We ran r2SCAN+rVV10 on Ba2CaWO6 in I4/m and found that its magnetic moment is 0.00 μB/formula unit.
We ran r2SCAN meta-GGA on GeCu₂O₄ in #15 and found that its magnetic moment is 0.00 μB/formula unit.
When Ti₂Fe₂CuSb₂ in #160 is calculated with r2SCAN meta-GGA, the magnetic moment is 0.00 μB/formula unit.
When HfZr2N4 in Pnma is calculated with r2SCAN meta-GGA, the magnetic moment is 0.00 μB/formula unit.
We ran r2SCAN meta-GGA on NaTaSe₂ in #194 and found that its magnetic moment is 0.00 μB/formula unit.
We ran LAK on Sr₂NiReO₆ in #87 and found that its magnetic moment is 3.0 μB/formula unit.
When Ge₂VO₆ in #15 is calculated with r2SCAN+U, the magnetic moment is 1.00 μB/formula unit.
When Cd₂Al₂Te₅ in #44 is calculated with r2SCAN meta-GGA, the magnetic moment is 0.00 μB/formula unit.
We ran r2SCAN+rVV10 on cubic antiperovskite Ca₃AsN and found that its magnetic moment is 0.00 μB/formula unit.
When TlTh2Te6 in Amm2 is calculated with r2SCAN+rVV10, the magnetic moment is 0.00 μB/formula unit.
We ran HSE06 hybrid DFT on Ca2AlTaO6 in R-3 and found that its magnetic moment is 0.00 μB/formula unit.
We ran r2SCAN meta-GGA on CeRuN2 in P4/mmm and found that its magnetic moment is 0.00 μB/formula unit.
We ran r2SCAN meta-GGA on CaC2As2 in P-1 and found that its magnetic moment is 0.00 μB/formula unit.
We ran DFT-LDA on MnPtNi₆ in #123 (remark: another spin order may be lower) and found that its magnetic moment is 5.61 μB/formula unit.
When Na₂TeO₄ in #60 is calculated with r2SCAN meta-GGA, the magnetic moment is 0.00 μB/formula unit.
When Ru2W3CN4 in P3m1 is calculated with DFT (PBEsol), the magnetic moment is 0.48 μB/formula unit.